DFT results

formula, space group, system, method, remark, result
Sc2InYN4, Cmmm, -, rMS-RPBEl, -, calculated lowest direct band-gap energy E_dir 1.066 eV
monoclinic Li5CuO4, C2/m, -, hybrid DFT (HSE06), -, calculated lowest direct band-gap energy E_dir 3.172 eV
InTe, -, ultrathin sheet, DFT (LDA), -, calculated lowest direct band-gap energy E_dir 1.771 eV
Cs2ZnI3Cl, Immm, -, hybrid DFT (HSE06), -, calculated lowest direct band-gap energy E_dir 2.932 eV
monoclinic SbAsTe3, C2/m, -, r²SCAN+D3(BJ), -, calculated lowest direct band-gap energy E_dir 0.438 eV
tetragonal Rb3NbO4, I-42m, -, DFT (LDA), -, calculated lowest direct band-gap energy E_dir 3.082 eV
CdHg4Se5, I-4, -, B3PW91, -, calculated lowest direct band-gap energy E_dir 0.324 eV
hexagonal Zn4InAlO7, P6_3/mmc, -0.8% strain applied along the [1-100] axis, DFT (r2SCAN), -, calculated lowest direct band-gap energy E_dir 1.750 eV
Sr2Ga2Al2TeS7, Cm, -2.4% uniaxial strain along [100], PBEsol+D3(BJ), -, calculated lowest direct band-gap energy E_dir 2.729 eV
monoclinic AuCl3, P2_1/c, under an applied pressure of 2 GPa, PBE0@PBE, -, calculated lowest direct band-gap energy E_dir 3.205 eV
K3Ba6SbP2O3, C2/m, -, DFT (r2SCAN), -, calculated lowest direct band-gap energy E_dir 0.853 eV
orthorhombic Si7C, Pmm2, in the Ge7C lattice, hybrid DFT (HSE06), -, calculated lowest direct band-gap energy E_dir 0.420 eV
cubic Fr2BaSrF6, Fm-3m, "(111) biaxial strain, ε = +2%", hybrid DFT (HSE06), -, calculated lowest direct band-gap energy E_dir 7.386 eV; E(ε) − E(0) 2.872 meV/atom; average in-plane stress (σxx + σyy)/2 (tensile > 0) 0.977 GPa
orthorhombic Pb2HfZrF12, C222, -, PBE0-1/3, -, calculated lowest direct band-gap energy E_dir 8.003 eV
tetragonal Sr2ZnTe2F2, P-4m2, "+3.6% biaxial strain parallel to (100), zero out-of-plane strain", TM, doubtful: the cell may not be fully relaxed, calculated lowest direct band-gap energy E_dir 1.576 eV
Te2Se, R3m, at 1.5 GPa, HSE06+D3(BJ), -, calculated lowest direct band-gap energy E_dir 0.875 eV